With PBEsol, we obtain for B19 WIr (Pmma) (+1.5% biaxial strain parallel to (100), zero out-of-plane strain) an electronic density of states near the Fermi level (within about 0.2 eV) of 0.640 states/eV per atom, a mean magnitude of the group velocity on the Fermi surface of 5.577 10⁵ m/s, an energy relative to the unstrained structure of 16.77 meV atom⁻¹ and a mean biaxial stress (tension positive) of 11.69 GPa.
With r2SCAN+rVV10, we obtain for tetragonal NbTiSi (I4/mmm) (using the ZrTiSi cell parameters) an electronic density of states near the Fermi level (within about 0.2 eV) of 0.688 states/eV per atom.
Calculations on LaPd2Pt2Ag (Imm2) (on the lattice of SrPd2Pt2Ag) with PBEsol yield an electronic density of states near the Fermi level (within about 0.2 eV) of 0.750 states/eV per atom.
Calculations on Cu3CS4 (I-42m) with BEEF-vdW yield an electronic density of states near the Fermi level (within about 0.2 eV) of 0.675 states/eV per atom.
Calculations on monoclinic MnSnS4 (P2/m) (+3% shear, axes [010] and [001]) with vdW-DF-C09 yield an electronic density of states near the Fermi level (within about 0.2 eV) of 0.150 states/eV per atom, a spin polarisation of the electronic states near the Fermi level of -9.06 % and a largest local spin magnetic moment μ_spin of 2.864 μB.
With HSEsol, we obtain for a (110) film of Fe4PtNi (around 8 Å in thickness, indices relative to the ordered structure's axes, outermost Fe exchanged for Ru) an electronic density of states near the Fermi level (within about 0.2 eV) of 0.424 states/eV per atom, a spin polarisation of the electronic states near the Fermi level of -9.65 % and a largest local spin magnetic moment μ_spin of 3.355 μB.
Calculations on B2 TiRu (+6.75% shear, axes [110] and [001]) with AM05 yield an electronic density of states near the Fermi level (within about 0.2 eV) of 0.255 states/eV per atom, a mean magnitude of the group velocity on the Fermi surface of 7.312 10⁵ m/s, an energy relative to the unstrained structure of 18.57 meV atom⁻¹ and a tangential stress of 6.377 GPa.
With PBEsol+SOC, we obtain for tetragonal FeNiCu2 (I-4m2) an electronic density of states near the Fermi level (within about 0.2 eV) of 0.846 states/eV per atom, a largest local spin magnetic moment μ_spin of 2.715 μB and a largest single-atom μ_orb (magnitude) of 0.071 μB.